Simulation summary

- CuBaTeF (P4/nmm): HSE06 with spin–orbit coupling thermopower of the undoped material at 900 K assuming DOS-proportional scattering -773 μV K⁻¹
- ZrPtGe (Pnma): r²SCAN with spin–orbit coupling (remark: The undoped crystal's own electrons and holes change the coefficient by 10 μV/K or more up to 10²⁰ per cm³ at 300 K, up to 10²¹ at 600 K and up to 10²¹ at 900 K, and the second set's often at heavier doping and lower temperature too. Those values, of which some even have their sign reversed, hang on the overlap, and on giving electrons and holes the same relaxation time. HSE06 gives these bands no gap) thermopower of the undoped material at room temperature assuming DOS-proportional scattering -18 μV K⁻¹, thermopower of the undoped material at 600 K assuming DOS-proportional scattering -34 μV K⁻¹, thermopower of the undoped material at 900 K assuming DOS-proportional scattering -34 μV K⁻¹